| compound | symmetry | case | method | remark | result |
|---|---|---|---|---|---|
| Ga2AlAsTe3(010) surface | Cm | - | band alignment in G0W0 (on r2SCAN's bands) | a learned potential puts a cut that couldn't be used 0.11 J/m² lower | ionisation energy of the most stable surface (G₀W₀) 6.08 eV; G0W0 electron affinity of the most stable surface 4.56 eV |
| BiGaSe3 | Ama2 | (010) surface | band alignment in G0W0 (on r2SCAN's bands) | - | ionisation energy of the most stable surface (G₀W₀) 6.67 eV; surface electron affinity from one-shot GW 4.63 eV |